Computed values

CaAg3Al2 (Cmmm) | DFT (r2SCAN) | reflectance (450 nm) 49 % | reflectance (550 nm) 55 % | reflectance (633 nm) 59 % | reflectance (650 nm) 59 %
Ga2 Pt1 Y5 (Pbam, #55) | DFT (r2SCAN) | states at Fermi level with spin-orbit coupling 0.65 per eV per atom